Calculated properties

We ran r2SCAN on the potassium oxide KO2 (C2/c) and found that its unit cell volume (Z = 4) is 229.9 Å³ and its volume per atom is 19.16 Å³.